Computed values

## Co2NiGe2 in Pmma
DFT (r2SCAN) results
Co 3d PDOS at E_F (states/eV/Co atom): 0.69
Ni 3d PDOS at E_F (states/eV/Ni atom): 0.45
Ge 4s PDOS at E_F (states/eV/Ge atom): 0.021
Ge 4p PDOS at E_F (states/eV/Ge atom): 0.17

## Fe2RuIr6 in P-1
DFT (r2SCAN) results
Fe 3d PDOS at E_F (states/eV/Fe atom): 0.72
Ru 4d PDOS at E_F (states/eV/Ru atom): 1.02
Ir 5d PDOS at E_F (states/eV/Ir atom): 0.93

## Fe2Ni9Sn in P4/mmm
DFT (r2SCAN) results
Fe 3d PDOS at E_F (states/eV/Fe atom): 0.14
Ni 3d PDOS at E_F (states/eV/Ni atom): 0.59
Sn 5s PDOS at E_F (states/eV/Sn atom): 0.040
Sn 5p PDOS at E_F (states/eV/Sn atom): 0.20

## Ag2Al4Au9 in P-3m1, #164
DFT (r2SCAN) results
Ag 4d PDOS at E_F (states/eV/Ag atom): 0.048
Au 5d PDOS at E_F (states/eV/Au atom): 0.077
Al 3p PDOS at E_F (states/eV/Al atom): 0.39

## Al2BaRh in Pnma, #62
DFT (r2SCAN) results
Ba 5d PDOS at E_F (states/eV/Ba atom): 0.64
Rh 4d PDOS at E_F (states/eV/Rh atom): 0.53
Al 3p PDOS at E_F (states/eV/Al atom): 0.59

## Co4GaGe3Sc2 in P-4m2, #115
DFT (r2SCAN) results
Sc 3d PDOS at E_F (states/eV/Sc atom): 0.88
Co 3d PDOS at E_F (states/eV/Co atom): 1.05
Ga 4s PDOS at E_F (states/eV/Ga atom): 0.037
Ga 4p PDOS at E_F (states/eV/Ga atom): 0.46
Ge 4s PDOS at E_F (states/eV/Ge atom): 0.036
Ge 4p PDOS at E_F (states/eV/Ge atom): 0.34

## FeCo2 in I4/mmm
DFT (r2SCAN) results
Fe 3d PDOS at E_F (states/eV/Fe atom): 0.57
Co 3d PDOS at E_F (states/eV/Co atom): 0.59

## NiZr in Pmma, #51
DFT (r2SCAN) results
Zr 4d PDOS at E_F (states/eV/Zr atom): 0.52
Ni 3d PDOS at E_F (states/eV/Ni atom): 0.32